Simulation summary

- Al2CuO4 (I41/amd): r²SCAN+U unit cell volume 261.5 Å³, number of atoms in the cell 28
- Ta16MgBa7O48 (Cm): B3LYP unit cell volume (144 atoms) 2297 Å³
- MgCd6Te7 (R3m): GGA-PBEsol unit cell volume (hexagonal axes, Z = 3) 1430 Å³, volume per atom 34.06 Å³
- Al4NiGeO9 (P-1): r²SCAN+U unit cell volume 265.8 Å³, number of atoms in the cell 30
- AuSbTe3 (P1): r²SCAN+rVV10 unit cell volume 2156 Å³, number of formula units Z 15
- EuSi2 (I41/amd): r²SCAN unit cell volume 248.5 Å³, number of formula units Z 4
- GaBAs2 (R3m): GGA-PBE unit cell volume (hexagonal axes, 12 atoms) 224.0 Å³
- ReSTe (R3m): LDA unit cell volume (hexagonal axes) 179.4 Å³, number of atoms in the cell 9
- Cd2Hg2ZnS5 (Cm): Stillinger-Weber (force field) unit cell volume 477.1 Å³, number of atoms in the cell 20
- cubic SbNa3 (Fm-3m): SevenNet-l3i5 (machine-learned potential) unit cell volume (Z = 4) 431.3 Å³
- Pt3S4Se2 (P-3m1): rVV10 unit cell volume (9 atoms) 180.6 Å³
- NiCo3Yb2Si4 (C222): MACE-MPA-0 (machine-learned potential) unit cell volume 297.8 Å³, number of formula units Z 2, volume per atom 14.89 Å³
- Zr3HfO8 (Pmm2): MACE-MPA-0 (machine-learned potential) unit cell volume 139.8 Å³, number of formula units Z 1
- HfTi2N2 (Immm): GGA-PBEsol unit cell volume (Z = 2) 120.8 Å³
- HgCu2SiS4 (Pc): HSE12s unit cell volume 315.7 Å³, number of atoms in the cell 16, volume per atom 19.73 Å³
- PbMg(CO3)2 (R-3): r²SCAN+rVV10 unit cell volume (hexagonal axes, Z = 3) 342.9 Å³
- CoCu3 (R-3m): MACE-MPA-0 (machine-learned potential) unit cell volume (hexagonal axes) 140.2 Å³, number of formula units Z 3, volume per atom 11.69 Å³
- W3Nb2Ta (P4/mmm): AM05 unit cell volume 98.36 Å³, number of formula units Z 1
- LiSr2O2Br (R-3m): r²SCAN+D4 unit cell volume (hexagonal axes, Z = 3) 393.4 Å³
- RuCo4NiIn2 (R-3m): GGA-PBEsol unit cell volume (hexagonal axes, Z = 3) 312.5 Å³
- Ga2Co21B6 (Fm-3m): revTPSS unit cell volume 1097 Å³, number of formula units Z 4
- CdHgSe2 (I-42d): r²SCAN unit cell volume (16 atoms) 467.0 Å³
- Tl2YScTe3S (Pm): PET-MAD-S 1.6 (machine-learned potential) unit cell volume (Z = 1) 251.6 Å³
- Hf2PdIr (Fm-3m): PET-MAD-S 1.6 (machine-learned potential) unit cell volume (Z = 4) 283.1 Å³
- Pd2AuIn (P4/mmm): r²SCAN-L unit cell volume (Z = 1) 68.21 Å³
- Pd6Cd3MgSi2 (R3m): GGA-PBEsol unit cell volume (hexagonal axes) 575.6 Å³, number of formula units Z 3
- GeO2 (Pa-3): HISS unit cell volume (Z = 4) 100.4 Å³, volume per atom 8.369 Å³
- AlTa (P4/mmm): GGA-PBE unit cell volume (Z = 1) 33.48 Å³, volume per atom 16.74 Å³
- Rh6LaAs4 (P-6m2): r²SCAN unit cell volume (11 atoms) 175.2 Å³
- Al4Zn3Sr (P4/mmm): r²SCAN+SOC unit cell volume 153.4 Å³, number of formula units Z 1
- MgAl2Se2Te2 (C2): GGA-PBEsol unit cell volume 397.0 Å³, number of atoms in the cell 14, volume per atom 28.36 Å³
- NbCuCs2Se4 (Fddd): r²SCAN+D4 unit cell volume 2156 Å³, number of formula units Z 8